Computed values

According to spin-polarised G0W0@r²SCAN (with r²SCAN+U's spin-orbit coupling added), calcite-type VBO3 [R-3c] (start: r²SCAN) has an energy separation between spin-up and spin-down conduction band minima from single-shot GW on r2SCAN with SOC of 1.32 eV and an onset of unoccupied d states measured from the conduction band bottom (G0W0+SOC, r2SCAN starting point) of 0.00 eV.